First-principles data

We ran r2SCAN with HSE06 band edges on a substitutional Cl impurity at the O site in Ag2Ta4O11 (R-3c) (site 36f at 0.03 0.28 0.53, in equilibrium with the phases into which the crystal would decompose) (remark: further charges may be stable) and found that its formation energy ΔEf with the Fermi level at the center of the bandgap is 1.81 eV.

When CaLaIr (Pnma) is calculated with r²SCAN, the La 5d electron count per atom (filled states) is 2.6, the mean energy of the filled lanthanum 5d states measured from the Fermi level is -2.27 eV, the La 4f electron count per atom (filled states) is 0.2, the mean energy of the filled lanthanum 4f states measured from the Fermi level is -2.15 eV, the Ir 5d electron count per atom (filled states) is 8.2 and the mean energy of the filled iridium 5d states measured from the Fermi level is -2.36 eV.

We ran r²SCAN on CuAlCr4S8 (F-43m) and found that its K0 is 98 GPa.

We ran r²SCAN on a Hf3TaNb2C6(010) slab (C2/m) (9.6 Å film) and found that its mean nearest-neighbour (NN) spacing is 2.173 Å, its geometric slab thickness excluding atomic radii is 7.928 Å and its shortest interatomic distance is 2.091 Å.

We ran HSE06+D3(BJ) on NbSn2Se2S4 (C2/m) and found that its E_f is -0.7 eV per atom.

We ran GGA-PBEsol on LuSiO (R-3m) and found that its cell volume per atom is 16 Å3/atom.

We ran HSE on Sr3ZnCuO5 (Imm2) (remark: doubtful: the cell and its end members may not have kept one structure) and found that its mixing energy relative to Sr3Cu2O5 and Sr3Zn2O5 in the Immm structure is -8.377 meV atom⁻¹.

We ran HSE on half-Heusler ZrPdGe (F-43m) and found that its calculated lowest direct bandgap is 1.70 eV.